First-principles data

| compound | space group | system | method | remark | result |
|---|---|---|---|---|---|
| CdK2Pb | Cmcm | - | HSE06+SOC | - | undoped Seebeck coefficient with scattering by density of states (300 K) -496 μV/K; undoped Seebeck coefficient with scattering by density of states (600 K) -302 μV/K; undoped Seebeck coefficient with scattering by density of states (900 K) -234 μV/K |
| GaMo4S4Se4 | F-43m | - | r2SCAN meta-GGA | - | band centre from the valence band top (filled shells, Se 4p) -3.16 eV; electrons per atom (filled shells, S 3p) 4.2; band centre from the valence band top (filled shells, S 3p) -3.80 eV |
| Ga3BNSb3 | Cm | - | DFT (PBEsol) | - | lowest optical phonon at the zone centre (negative if imaginary) 35.62 cm⁻¹ |
| In2Zr | Cmmm | - | r2SCAN meta-GGA | metallic, and in good metals electrons carry most of the heat | bulk over shear modulus 1.82; longitudinal sound speed 4.42 km/s; transverse sound speed 2.49 km/s; mean sound speed 2.77 km/s; Debye temperature 293 K; minimum lattice thermal conductivity 0.66 W/(m K) |
| CdZnO2 | Pna21 | (110) surface, ending in Cd over O, from the bulk band edges | r2SCAN meta-GGA | - | surface ionization energy 5.8 eV |
| Ba5CaTe6 | C2/m | 300 K | r²SCAN+rVV10 | - | lattice thermal conductivity (a) 3.6 W/(m K); lattice thermal conductivity (b) 3.3 W/(m K); lattice thermal conductivity (c) 3.6 W/(m K) |
| AuBr2ClK4 | P2/m | lattice parameters set to Rb4AuBr2Cl values | DFT (PBEsol) | - | lowest optical phonon at the zone centre (negative if imaginary) 34.11 cm⁻¹; mean electronic relative permittivity 2.692; long-wavelength refractive index (mean over directions) 1.641 |
| cubic antiperovskite BrORb3 | - | - | HSE06+SOC | - | undoped Seebeck coefficient with scattering by density of states (900 K) -872 μV/K |
| Ga3NiV12 | Pmmm | - | r2SCAN meta-GGA | - | field gradient Vzz (Ni) -0.78 ×10²¹ V/m²; field gradient's asymmetry (Ni) 0.02; quadrupole coupling size (Ni) 3.07 MHz; highest NQR line (Ni) 1.54 MHz |
| AsP5Sc6 | C2/m | - | r2SCAN meta-GGA | - | unscreened plasma energy of free electrons 2.69 eV; lowest plasmon 0.64 eV; width of clear window above plasmon 0.25 eV; sunlight absorbed by an opaque piece 58 %; daylight through a 10 nm film 32 %; width of hyperbolic range 0.00 eV |
| BaN6Zr4 | Cmcm | - | r²SCAN shifted to the HSE06 gap | - | refractive index at 589 nm (along a) 3.41; refractive index at 589 nm (along b) 3.33; refractive index at 589 nm (along c) 3.10 |
| GeO4Pd | C2/m | As_{Ge} | r²SCAN+rVV10 with HSE06 band edges | further charges may be stable | unpaired electrons (charge +1) 0.00; unpaired electrons (charge 0) 1 |
| GeKLiO3 | Cmcm | - | r2SCAN meta-GGA | - | formation energy -2.0 eV/atom |
| O12Sc4Zr3 | P-1 | - | Boltzmann equation in the hybrid HSE06 | - | share of the lattice thermal conductivity that is tunnelling between modes at 300 K by the Boltzmann equation in HSE06 28.76 %; ratio of the best direction's lattice thermal conductivity to the worst's at 300 K by the Boltzmann equation in HSE06 1.29; lattice thermal conductivity in its worst direction at 300 K by the Boltzmann equation in HSE06 3.09 W/(m K); mean width of the phonons, as a share of their frequency, at 300 K by the Boltzmann equation in HSE06 3.54 %; mean lattice thermal conductivity in HSE06 at 300 K 3.45 W/(m K) |
| MoO5P | Pnma | - | r²SCAN+U | - | net magnetic moment 0.0 μB/atom |
| O8Pd3Sr2 | R-3m | - | r2SCAN meta-GGA | - | mean on site force constant (Sr) 149 N/m; mean on site force constant (Pd) 558 N/m; mean on site force constant (O) 209 N/m |
| Cu4MgY | Cmmm | (001) surface | r2SCAN meta-GGA | - | surface energy 1.3 J/m2 |
| Ca2Ga5MgPd2 | P4/mbm | - | r2SCAN meta-GGA | - | quadrupole coupling size (Mg) 2.76 MHz; highest NQR line (Mg) 0.829 MHz; field gradient Vzz (Pd) -0.78 ×10²¹ V/m²; field gradient's asymmetry (Pd) 0.25; quadrupole coupling size (Pd) 12.5 MHz; highest NQR line (Pd) 3.70 MHz |
| CaGaGe3 | P21/m | - | r2SCAN meta-GGA | - | interband ε2 (3 eV) 19; interband ε2 (5 eV) 8.3 |
| InAlTe2 | R-3m | - | r2SCAN meta-GGA | - | elastic constant C13 26.86 GPa; elastic constant C33 40.28 GPa; elastic constant C44 22.50 GPa; Poisson's ratio (Hill average) 0.288; longitudinal speed of sound in a polycrystal 3.300 km/s; transverse speed of sound in a polycrystal 1.799 km/s |
| Hf2PtSe6 | P-3m1 | - | r²SCAN+D3(BJ) | - | lowest optical phonon at the zone centre (negative if imaginary) 18.88 cm⁻¹ |
| GeH2O4Sr | I-42d | mobile holes (h⁺) | r²SCAN+SOC | The holes are so heavy that they may hop rather than move in bands, which the calculation assumes | Seebeck coefficient at 900 K (doping 1e+18 per cm³) 880 μV/K; Seebeck coefficient at 900 K (doping 1e+19 per cm³) 682 μV/K; Seebeck coefficient at 900 K (doping 1e+20 per cm³) 484 μV/K; Seebeck coefficient at 900 K (doping 1e+21 per cm³) 285 μV/K |
| LaRhO3 (001)/BaSnO3 (110) | - | - | r²SCAN+rVV10 | - | work of separation 3.15 J/m²; shortest distance across 2.05 Å; interface dipole -0.354 eV |
| CeIrSn | P-62m | - | r2SCAN meta-GGA | - | shear modulus 53.2 GPa; Young's modulus 140 GPa; Poisson ratio 0.31; density 11.4 g/cm³; hydrostatic bulk modulus 124 GPa; universal anisotropy index 0.02 |